When CoTaRe2O5 (Pm) is calculated with r²SCAN+U, the maximum local magnetic moment is 2.05 μ_B, the saturation magnetization is 0.00 T, the unsigned degree of spin polarisation at EF is 0.00 % and the energy by which FM order is favored over the best competing order is -37 meV per magnetic atom.